DFT results

| formula | space group | functional | remark | net magnetic moment μ [μ_B/atom] |
|---|---|---|---|---|
| CaLuMn4Si4 | P4/mmm, #123 | r²SCAN | - | 0.0 |
| NdAgAs2 | Pnma, #62 | r²SCAN | 4f moments left out | 0.0 |